First-principles data

| Compound | Space group | System | Theory | Remark | Cleavage energy [J/m2] |
|---|---|---|---|---|---|
| TiTe2 | P63mc | two-dimensional structure, 4-layer stack | rVV10 | - | 0.47 |
| Nb2CSe2 | R-3m | two-dimensional structure, 2-layer stack | r2SCAN+rVV10 | - | 0.44 |
| Hf3PtSe8 | C2/m | two-dimensional structure, 2-layer stack | r2SCAN+D3(BJ) | - | 0.37 |
| TaTe2 | P-6m2 | sheet, 1 layer | rVV10 | - | 0.49 |
| Ge2STe | Pmc21 | sheet, 1 layer | rVV10 | - | 0.48 |
| NbCrS5 | P21/m | two-dimensional structure, 1-layer slab | rVV10 | - | 0.51 |
| Mg2VBr6 | C2/m | sheet, 2 layers | PET-OMat-S+D3(BJ) (machine-learned potential) | - | 0.23 |
| ordered PtS0.75Se1.25 | Cm | two-dimensional structure, 2-layer stack | r2SCAN+D3(BJ) | - | 0.49 |
| Pt3PdS8 | R-3m | two-dimensional structure, 2-layer stack | r2SCAN+D3(BJ) | - | 0.40 |
| RuTlOCl4 | C2/m | two-dimensional structure, 1-layer slab | r2SCAN+rVV10 | doubtful | 0.32 |
| Hf4ZrSe8Te2 | Cm | two-dimensional structure, 2-layer stack | rVV10 | - | 0.40 |
| AlB7N4P4 | Cm | sheet, 2 layers | r2SCAN+D3(BJ) | doubtful | 0.46 |